DFT (LDA) predicts that MgPb2S3 (P-3m1) has a lowest optical phonon frequency at Γ (imaginary shown as negative) of 51.56 1/cm.

DFT-PBEsol predicts that perovskite CaCsF3 has a lowest optical phonon frequency at Γ (imaginary shown as negative) of 85.81 1/cm, a direction-averaged lattice contribution to the thermal conductivity at 300 K of 2.408 W/m-K and an isotropic average of the lattice thermal conductivity tensor at 300 K in the absence of isotopic disorder of 2.419 W/m-K.

PET-OMat-S (machine-learned potential) gives CoRuSi (F-43m) a lowest optical phonon frequency at Γ (imaginary shown as negative) of 233.7 1/cm.

PET-OMat-S (machine-learned potential) predicts that ordered MnSe0.5Te0.5 (P3m1) (remark: not the ground state) has a lowest optical phonon frequency at Γ (imaginary shown as negative) of 41.60 1/cm.

DFT-PBEsol predicts that InN3ScY (I4mm) has a lowest optical phonon frequency at Γ (imaginary shown as negative) of 108.2 1/cm.

DFT-PBE predicts that a sheet of PtS2Se2Sn (under an in-plane biaxial strain of +1.5%) has a lowest optical phonon frequency at Γ (imaginary shown as negative) of 86.81 1/cm.

MACE-MPA-0 (machine-learned potential) gives Ge2NbO8Sc (I-4) a lowest optical phonon frequency at Γ (imaginary shown as negative) of 139.9 1/cm.

DFT-PBEsol gives Nb2TaCN2 (P3m1) a lowest optical phonon frequency at Γ (imaginary shown as negative) of 135.8 1/cm, a phonon-induced electrical resistivity parallel to the basal plane at 300 K of 14.15 μΩ·cm, a 300 K lattice-scattering resistivity along c of 61.89 μΩ·cm, a λe-ph of 0.268 and an electronic mean free path at T = 300 K of 7.912 nm.

PET-OMat-S (machine-learned potential) gives MgSSe2Zn2 (I-4m2) a lowest optical phonon frequency at Γ (imaginary shown as negative) of 64.76 1/cm, a direction-averaged lattice contribution to the thermal conductivity at 300 K of 11.65 W/m-K, a lattice contribution to the thermal conductivity normal to the c axis at 300 K of 13.20 W/m-K and an isotropic average of the lattice thermal conductivity tensor at 300 K in the absence of isotopic disorder of 12.14 W/m-K.

DFT-PBEsol gives ordered Mg0.5Zn0.5Se (P3m1) a lowest optical phonon frequency at Γ (imaginary shown as negative) of 49.16 1/cm, an orientationally averaged electronic relative permittivity εr,∞ of 5.971, a direction-averaged lattice contribution to the thermal conductivity at 300 K of 10.48 W/m-K, a lattice contribution to the thermal conductivity normal to the c axis at 300 K of 10.93 W/m-K, a lattice contribution to the c-axis thermal conductivity at 300 K of 9.576 W/m-K and an isotropic average of the lattice thermal conductivity tensor at 300 K in the absence of isotopic disorder of 11.04 W/m-K.

DFT-PBEsol predicts that AlN2Y (P3m1) (1.5 GPa) has a lowest optical phonon frequency at Γ (imaginary shown as negative) of 169.1 1/cm, a direction-averaged lattice contribution to the thermal conductivity at 300 K of 24.19 W/m-K, a lattice contribution to the thermal conductivity normal to the c axis at 300 K of 26.06 W/m-K, a lattice contribution to the c-axis thermal conductivity at 300 K of 20.46 W/m-K and an isotropic average of the lattice thermal conductivity tensor at 300 K in the absence of isotopic disorder of 24.20 W/m-K.

DFT-PBEsol gives ordered Ga0.25Al0.75P0.5As0.5 (P-4m2) a lowest optical phonon frequency at Γ (imaginary shown as negative) of 80.70 1/cm, a direction-averaged lattice contribution to the thermal conductivity at 300 K of 38.26 W/m-K, a lattice contribution to the thermal conductivity normal to the c axis at 300 K of 41.97 W/m-K, a lattice contribution to the c-axis thermal conductivity at 300 K of 30.85 W/m-K and an isotropic average of the lattice thermal conductivity tensor at 300 K in the absence of isotopic disorder of 38.79 W/m-K.

DFT-r2SCAN predicts that W2CSi (P-6m2) has a lowest optical phonon frequency at Γ (imaginary shown as negative) of 145.8 1/cm, a phonon-induced electrical resistivity parallel to the basal plane at 300 K of 29.16 μΩ·cm, a 300 K lattice-scattering resistivity along c of 12.15 μΩ·cm, a λe-ph of 0.328 and an electronic mean free path at T = 300 K of 8.368 nm.

MACE-MPA-0 (machine-learned potential) predicts that HfMoN (P3m1) has a lowest optical phonon frequency at Γ (imaginary shown as negative) of 84.49 1/cm.

CHGNet 0.3.0 (machine-learned potential) predicts that ordered Sn0.5Ge0.5O2 (Cmmm) (under uniaxial strain of +1.5% in the [100] direction) has a lowest optical phonon frequency at Γ (imaginary shown as negative) of 101.7 1/cm.

Experiment gives unstrained Ti (P63/mmc) an electron–phonon coupling constant of 0.38 (empirical, from tunnelling, Tc and specific heat). Experiment gives unstrained Ti (hcp (α), P63/mmc) a resistivity of 46.9 μΩ cm (single crystal, in the basal plane, 300 K). Experiment gives unstrained Ti (hexagonal, P63/mmc) a resistivity of 48 μΩ cm (single crystal, along c, 298 K). DFT-r2SCAN gives omega-phase Ti (ε_biax = -0.5% in the (0001) plane) a lowest optical phonon frequency at Γ (imaginary shown as negative) of 153.2 1/cm, a phonon-induced electrical resistivity parallel to the basal plane at 300 K of 54.70 μΩ·cm, a 300 K lattice-scattering resistivity along c of 53.24 μΩ·cm, a λe-ph of 0.397 and an electronic mean free path at T = 300 K of 3.586 nm.